First-principles data

At the PET-OMat, harmonic, on a structure that the potential relaxed and DFT didn't level, WNiRu intermetallic (space group P6̄m2, #187) shows a frequency of the softest zone-centre optic mode with a machine-learning interatomic potential (negative when imaginary) of 52 cm⁻¹, a MLIP highest zone-center phonon frequency without the non-analytical correction of 245 cm⁻¹, a lowest phonon frequency at cell-doubling wavevectors from a machine-learning potential (negative if imaginary) of 28 cm⁻¹, a frequency of the most unstable phonon mode with a machine-learned interatomic potential (negative, or 0 if all modes are stable) of 0 cm⁻¹, a phonon ω_max (MLIP) of 257 cm⁻¹ and an average vibrational frequency calculated with a machine-learned force field of 169 cm⁻¹.
At the a learned potential, harmonic, on a structure that the potential relaxed and DFT didn't level, TiNb₃V₇Mo intermetallic (space group R3m, #160) shows a frequency of the softest zone-centre optic mode with a machine-learning interatomic potential (negative when imaginary) of 110 cm⁻¹, a MLIP highest zone-center phonon frequency without the non-analytical correction of 377 cm⁻¹, a lowest phonon frequency at cell-doubling wavevectors from a machine-learning potential (negative if imaginary) of 52 cm⁻¹, a frequency of the most unstable phonon mode with a machine-learned interatomic potential (negative, or 0 if all modes are stable) of 0 cm⁻¹, a phonon ω_max (MLIP) of 377 cm⁻¹ and an average vibrational frequency calculated with a machine-learned force field of 199 cm⁻¹.